Computed values

When Sc$_6$Ga$_2$CO (Fm-3m) is calculated with r2SCAN, the unscreened plasma energy of free electrons is 3.03 eV, the lowest plasmon is 0.64 eV, the interband onset is 0.86 eV, the width of clear window above plasmon is 0.22 eV, the sunlight absorbed by an opaque piece is 52 % and the daylight through a 10 nm film is 22 %.

When Hf$_2$SnC (R-3m) is calculated with r2SCAN, the unscreened plasma energy of free electrons is 5.34 eV, the least unscreened plasma energy over polarisations is 3.23 eV, the lowest plasmon is 18.28 eV, the sunlight absorbed by an opaque piece is 44 %, the daylight through a 10 nm film is 30 % and the width of hyperbolic range is 0.00 eV.

We ran r2SCAN on BaGa$_2$Sn$_2$ (I4/mmm) and found that its unscreened plasma energy of free electrons is 6.07 eV, its least unscreened plasma energy over polarisations is 2.18 eV, its lowest plasmon is 11.50 eV, its sunlight absorbed by an opaque piece is 37 %, its daylight through a 10 nm film is 16 % and its width of hyperbolic range is 0.61 eV.

We ran r2SCAN on Zr3Au2Al4 (C2/m) and found that its unscreened plasma energy of free electrons is 3.28 eV, its least unscreened plasma energy over polarisations is 2.70 eV, its lowest plasmon is 15.31 eV, its sunlight absorbed by an opaque piece is 47 %, its daylight through a 10 nm film is 26 % and its width of hyperbolic range is 0.00 eV.

We ran r2SCAN on MgNi$_3$As$_2$ (C2/m) and found that its unscreened plasma energy of free electrons is 3.76 eV, its least unscreened plasma energy over polarisations is 2.82 eV, its lowest plasmon is 18.14 eV, its plasmonic quality −ε1/ε2 at 633 nm is 0.10, its sunlight absorbed by an opaque piece is 42 % and its daylight through a 10 nm film is 30 %.

We ran r2SCAN on CaPtCuGa2 (P4/nmm) and found that its unscreened plasma energy of free electrons is 5.30 eV, its least unscreened plasma energy over polarisations is 3.86 eV, its lowest plasmon is 13.67 eV, its plasmonic quality −ε1/ε2 at 633 nm is 1.1, its sunlight absorbed by an opaque piece is 29 % and its daylight through a 10 nm film is 34 %.

When Y$_2$Cu$_3$ZnAl$_4$ (P-4m2) is calculated with r2SCAN, the unscreened plasma energy of free electrons is 5.54 eV, the least unscreened plasma energy over polarisations is 5.08 eV, the lowest plasmon is 13.97 eV, the plasmonic quality −ε1/ε2 at 633 nm is 0.49, the sunlight absorbed by an opaque piece is 37 % and the daylight through a 10 nm film is 40 %.

We ran r2SCAN on CaNiZnGe$_2$ (I-4m2) and found that its unscreened plasma energy of free electrons is 4.90 eV, its least unscreened plasma energy over polarisations is 4.72 eV, its lowest plasmon is 14.97 eV, its sunlight absorbed by an opaque piece is 48 %, its daylight through a 10 nm film is 34 % and its width of hyperbolic range is 0.00 eV.

We ran r2SCAN on Ca2LaZn2Ga2 (R-3m) and found that its unscreened plasma energy of free electrons is 3.28 eV, its least unscreened plasma energy over polarisations is 2.98 eV, its lowest plasmon is 11.90 eV, its plasmonic quality −ε1/ε2 at 633 nm is 0.38, its sunlight absorbed by an opaque piece is 43 % and its daylight through a 10 nm film is 34 %.

We ran r2SCAN on Ni2AuAl (P4/mmm) and found that its unscreened plasma energy of free electrons is 2.81 eV, its least unscreened plasma energy over polarisations is 2.59 eV, its lowest plasmon is 15.33 eV, its plasmonic quality −ε1/ε2 at 633 nm is 0.40, its sunlight absorbed by an opaque piece is 37 % and its daylight through a 10 nm film is 23 %.

When RhPdGa2 (P4/mmm) is calculated with r2SCAN, the unscreened plasma energy of free electrons is 6.22 eV, the least unscreened plasma energy over polarisations is 5.41 eV, the lowest plasmon is 18.27 eV, the plasmonic quality −ε1/ε2 at 633 nm is 0.15, the sunlight absorbed by an opaque piece is 41 % and the daylight through a 10 nm film is 35 %.

We ran r2SCAN+rVV10 on Ba$_2$IrN (P4/mmm) and found that its unscreened plasma energy of free electrons is 3.71 eV, its least unscreened plasma energy over polarisations is 2.49 eV, its lowest plasmon is 6.22 eV, its sunlight absorbed by an opaque piece is 56 %, its daylight through a 10 nm film is 39 % and its width of hyperbolic range is 0.00 eV.

We ran r2SCAN on Nb$_{15}$Ru (Pm-3m) and found that its unscreened plasma energy of free electrons is 7.04 eV, its lowest plasmon is 10.72 eV, its plasmonic quality −ε1/ε2 at 633 nm is 0.15, its sunlight absorbed by an opaque piece is 31 %, its daylight through a 10 nm film is 17 % and its mean interband ε2 from 800 to 2500 nm is 29.

We ran r2SCAN on Sr$_2$MgAg$_3$Ga$_4$ (P-4m2) and found that its unscreened plasma energy of free electrons is 5.49 eV, its least unscreened plasma energy over polarisations is 4.44 eV, its lowest plasmon is 11.66 eV, its plasmonic quality −ε1/ε2 at 633 nm is 1.4, its sunlight absorbed by an opaque piece is 27 % and its daylight through a 10 nm film is 43 %.

When K2Cu2IrO6 (R-3m) is calculated with r2SCAN+U, the unscreened plasma energy of free electrons is 2.07 eV, the least unscreened plasma energy over polarisations is 0.37 eV, the lowest plasmon is 3.07 eV, the width of clear window above plasmon is 0.65 eV, the plasmonic quality −ε1/ε2 at 633 nm is 0.24 and the sunlight absorbed by an opaque piece is 53 %.

When Tm$_2$Mo$_3$Si$_4$ (P2$_1$/c) is calculated with r2SCAN, the unscreened plasma energy of free electrons is 1.53 eV, the least unscreened plasma energy over polarisations is 1.41 eV, the lowest plasmon is 19.56 eV, the sunlight absorbed by an opaque piece is 48 %, the daylight through a 10 nm film is 24 % and the width of hyperbolic range is 0.00 eV.